Computed values

r²SCAN predicts that PaAsSe (P4/nmm) (remark: doubtful) has a volume of the conventional unit cell (Z = 2) of 137.9 Å³ and a volume per atom of 22.99 Å³.

PET-OMAD-S (machine-learned potential) gives NaScZn4N4 (P2/m) a unit-cell volume of 112.4 Å³ and a number of formula units Z of 1.

r²SCAN predicts that RbNaO (P4/nmm) has a cell volume V (Z = 2) of 106.6 Å³ and a volume per atom of 17.77 Å³.

PET-MAD-S 1.6 (machine-learned potential) predicts that W3Rh5 (Amm2) has a cell volume of 230.1 Å³ and a number of atoms in the cell of 16.

vdW-DF-cx gives BiSbBr6 (C2) a volume of the unit cell of 561.6 Å³, a number of formula units Z of 2 and a volume per atom of 35.10 Å³.

PET-MAD-S 1.6 (machine-learned potential) gives Pb2STe (P4/mmm) a unit cell volume of 124.4 Å³ and a number of atoms in the cell of 4.

SCAN predicts that TaNbCo6 (P4/mmm) has a cell volume V of 92.59 Å³ and a number of atoms in the cell of 8.

GGA-PBEsol predicts that Bi2Sb4O8Se (P-1) has a unit cell volume (15 atoms) of 275.8 Å³.

SOGGA gives Cr2WCo5 (Cmmm) a unit-cell volume of 173.3 Å³ and a number of atoms in the cell of 16.

r²SCAN gives RbNbO3 (P-1) a volume of the conventional unit cell of 349.4 Å³ and a number of formula units Z of 4.

r²SCAN gives Mg6Ir5In (Cmmm) a unit cell volume (Z = 2) of 371.5 Å³.

PBE+U predicts that SrEuP2 (P-62m) has a cell volume of 336.1 Å³ and a number of formula units Z of 3.

GGA-PBE gives VNi12Ga3 (P4/mmm) a cell volume V of 181.4 Å³, a number of atoms in the cell of 16 and a volume per atom of 11.34 Å³.

r²SCAN gives RhPt7B3 (Cm) a conventional cell volume (22 atoms) of 293.3 Å³.

GGA-PBEsol gives LaNiO2 (P4/mmm) a cell volume V (4 atoms) of 50.76 Å³.

r²SCAN predicts that tantalum (Im-3m) has a cell volume V of 36.30 Å³, a number of atoms in the cell of 2 and a volume per atom of 18.15 Å³.